{"compound": "Gd4Hf3O12", "space_group": "P-1, triclinic", "method": "r²SCAN shifted to the HSE06 gap", "principal refractive index at 589 nm (51° from b)": 2.02, "refractive index for 589 nm light polarised at an angle of 36° to the a-axis": 2.05, "principal refractive index at 589 nm (42° from b)": 2.05}
{"compound": "Fr4O5At", "space_group": "I4, tetragonal", "method": "r²SCAN+rVV10 shifted to the HSE06 gap", "refractive index at 589 nm (E ⊥ c)": 2.22, "refractive index n in the crystallographic c direction at λ = 589 nm": 1.81}
{"compound": "BiSc3(BO3)4", "space_group": "R32, rhombohedral", "method": "r²SCAN shifted to the HSE06 gap+SOC", "refractive index at 589 nm (E ⊥ c)": 2.00, "refractive index n in the crystallographic c direction at λ = 589 nm": 1.93}
{"compound": "C15H13Cl2NO2", "space_group": "P-1, triclinic", "method": "r²SCAN+rVV10 shifted to the HSE06 gap", "refractive index for 589 nm light polarised at an angle of 33° to the a-axis": 1.69, "principal refractive index at 589 nm (3° from b)": 1.88, "refractive index (589 nm, 53° from c)": 1.98}
{"compound": "Cs2PdH2", "space_group": "Pnnm", "method": "r²SCAN+rVV10 shifted to the HSE06 gap", "na(589 nm)": 2.27, "refractive index n along [010] at λ = 589 nm": 2.00, "refractive index n in the crystallographic c direction at λ = 589 nm": 2.28}
{"compound": "Ba(SH)2", "space_group": "P-3m1", "method": "r²SCAN+rVV10 shifted to the HSE06 gap", "refractive index at 589 nm (E ⊥ c)": 1.87, "refractive index n in the crystallographic c direction at λ = 589 nm": 1.80}
{"compound": "KVI4", "space_group": "P-1, triclinic", "method": "r²SCAN+U+rVV10 shifted to the HSE06 gap", "refractive index for 589 nm light polarised at an angle of 36° to the a-axis": 1.94, "refractive index for 589 nm light polarised at an angle of 59° to the a-axis": 2.17, "principal refractive index at 589 nm (34° from b)": 2.29}
{"compound": "CrMoSe2S2", "space_group": "P-6m2, hexagonal", "method": "r²SCAN+rVV10 shifted to the HSE06 gap", "refractive index at 589 nm (E ⊥ c)": 4.32, "refractive index n in the crystallographic c direction at λ = 589 nm": 3.55}
{"compound": "La3CF5", "space_group": "C2/c, monoclinic", "method": "r²SCAN shifted to the HSE06 gap", "refractive index for 589 nm light polarised at an angle of 22° to the a-axis": 2.14, "refractive index n along [010] at λ = 589 nm": 2.18, "refractive index (589 nm, 48° from c)": 2.22}
{"compound": "ScB3O6", "space_group": "C2, monoclinic", "method": "r²SCAN shifted to the HSE06 gap", "refractive index n along [010] at λ = 589 nm": 1.60, "refractive index for 589 nm light polarised at an angle of 24° to the a-axis": 1.61, "refractive index (589 nm, 19° from c)": 1.70}
{"compound": "Rh2O3(III)-type indium(III) oxide", "method": "r²SCAN shifted to the HSE06 gap", "na(589 nm)": 2.12, "refractive index n along [010] at λ = 589 nm": 2.10, "refractive index n in the crystallographic c direction at λ = 589 nm": 2.11, "observed": "In2O3 (cubic, Ia-3): refractive index 2.093 (at 589 nm); In2O3 (cubic, Tl2O3 type, Ia-3): refractive index 2.08 (at 589.3 nm)"}
{"compound": "Rb2TlGaBr4", "space_group": "P2/m, monoclinic", "method": "r²SCAN+rVV10 shifted to the HSE06 gap", "refractive index along a* (λ = 589 nm)": 1.94, "refractive index n along [010] at λ = 589 nm": 1.96, "refractive index n in the crystallographic c direction at λ = 589 nm": 1.96}
{"compound": "BaCaZnP2", "space_group": "Cmc21, orthorhombic", "method": "r²SCAN+rVV10 shifted to the HSE06 gap", "na(589 nm)": 3.39, "refractive index n along [010] at λ = 589 nm": 3.44, "refractive index n in the crystallographic c direction at λ = 589 nm": 3.24}
{"compound": "Cs2PdI6", "space_group": "I4/mmm, tetragonal", "method": "r²SCAN+rVV10 shifted to the HSE06 gap", "refractive index at 589 nm (E ⊥ c)": 3.11, "refractive index n in the crystallographic c direction at λ = 589 nm": 1.76}
{"compound": "RbTlPbF6", "space_group": "P312, trigonal", "method": "r²SCAN shifted to the HSE06 gap", "refractive index at 589 nm (E ⊥ c)": 1.61, "refractive index n in the crystallographic c direction at λ = 589 nm": 1.53}
{"compound": "Rb3HoTm2S6", "space_group": "C2/m, monoclinic", "method": "r²SCAN+rVV10 shifted to the HSE06 gap", "refractive index at 589 nm normal to the ab plane": 2.17, "refractive index n along [010] at λ = 589 nm": 2.27, "na(589 nm)": 2.27}
{"compound": "Ca2AgSbS4", "space_group": "Fmm2, orthorhombic", "method": "r²SCAN shifted to the HSE06 gap", "na(589 nm)": 3.69, "refractive index n along [010] at λ = 589 nm": 3.50, "refractive index n in the crystallographic c direction at λ = 589 nm": 3.28}
{"compound": "K2MgNp2Se6", "space_group": "C2/m, monoclinic", "method": "r²SCAN+rVV10 shifted to the HSE06 gap", "refractive index at 589 nm normal to the ab plane": 2.23, "refractive index n along [010] at λ = 589 nm": 2.54, "na(589 nm)": 2.54}
{"compound": "Na2PrSmSe4", "space_group": "P2/m", "method": "r²SCAN+rVV10 shifted to the HSE06 gap", "refractive index at 589 nm normal to the ab plane": 2.46, "refractive index n along [010] at λ = 589 nm": 2.65, "na(589 nm)": 2.65}
{"compound": "RbTlCdF4", "space_group": "I4mm", "method": "r²SCAN shifted to the HSE06 gap", "refractive index at 589 nm (E ⊥ c)": 1.67, "refractive index n in the crystallographic c direction at λ = 589 nm": 1.68}
{"compound": "NbTeO5", "space_group": "P1, triclinic", "method": "r²SCAN shifted to the HSE06 gap", "refractive index for 589 nm light polarised at an angle of 38° to the a-axis": 2.23, "refractive index (589 nm, 19° from c)": 2.36, "principal refractive index at 589 nm (33° from b)": 2.47}
{"compound": "DL-alanine (C3H7NO2)", "method": "r²SCAN+rVV10 shifted to the HSE06 gap", "na(589 nm)": 1.57, "refractive index n along [010] at λ = 589 nm": 1.63, "refractive index n in the crystallographic c direction at λ = 589 nm": 1.59}
{"compound": "BiCo2GaS6", "space_group": "P21/m, monoclinic", "method": "r²SCAN shifted to the HSE06 gap", "refractive index (589 nm, 30° from c)": 4.01, "refractive index for 589 nm light polarised at an angle of 55° to the a-axis": 4.47, "refractive index n along [010] at λ = 589 nm": 4.91}
{"compound": "C12H32N2O20P4Sn6", "space_group": "P-1, triclinic", "method": "r²SCAN+rVV10 shifted to the HSE06 gap", "principal refractive index at 589 nm (46° from b)": 1.79, "refractive index (589 nm, 37° from c)": 1.80, "refractive index for 589 nm light polarised at an angle of 17° to the a-axis": 1.82}
{"compound": "CsLiCeO3", "space_group": "Cmcm", "method": "r²SCAN shifted to the HSE06 gap", "na(589 nm)": 2.04, "refractive index n along [010] at λ = 589 nm": 1.84, "refractive index n in the crystallographic c direction at λ = 589 nm": 1.96}
{"compound": "K2TlRhBr6", "space_group": "R-3", "method": "r²SCAN+rVV10 shifted to the HSE06 gap", "refractive index at 589 nm (E ⊥ c)": 2.63, "refractive index n in the crystallographic c direction at λ = 589 nm": 2.45}
{"compound": "chromium diiodide (CrI2)", "space_group": "C2/m, monoclinic", "method": "r²SCAN+U+rVV10 shifted to the HSE06 gap", "refractive index (589 nm, 18° from c)": 2.12, "refractive index for 589 nm light polarised at an angle of 44° to the a-axis": 2.31, "refractive index n along [010] at λ = 589 nm": 2.37}
{"compound": "NaNdSe2", "space_group": "R-3m, rhombohedral", "method": "r²SCAN+rVV10 shifted to the HSE06 gap", "refractive index at 589 nm (E ⊥ c)": 2.62, "refractive index n in the crystallographic c direction at λ = 589 nm": 2.44}
{"compound": "C14H14Cl2CuN2O", "space_group": "P21, monoclinic", "method": "r²SCAN+rVV10 shifted to the HSE06 gap", "refractive index n along [010] at λ = 589 nm": 1.64, "refractive index along a* (λ = 589 nm)": 1.88, "refractive index n in the crystallographic c direction at λ = 589 nm": 1.97}
{"compound": "Ag3CoCl2F6", "space_group": "P-1, triclinic", "method": "r²SCAN+U shifted to the HSE06 gap", "refractive index for 589 nm light polarised at an angle of 38° to the a-axis": 0.57, "principal refractive index at 589 nm (8° from b)": 1.84, "refractive index (589 nm, 51° from c)": 2.09}
{"compound": "La2LuSbO7", "space_group": "Imma", "method": "r²SCAN shifted to the HSE06 gap", "na(589 nm)": 1.98, "refractive index n along [010] at λ = 589 nm": 1.99, "refractive index n in the crystallographic c direction at λ = 589 nm": 1.99}
{"compound": "BaNiN3", "space_group": "C2/m, monoclinic", "method": "r²SCAN shifted to the HSE06 gap", "refractive index n along [010] at λ = 589 nm": 2.20, "refractive index for 589 nm light polarised at an angle of 9° to the a-axis": 3.21, "refractive index (589 nm, nearly ⊥ ab plane)": 3.98}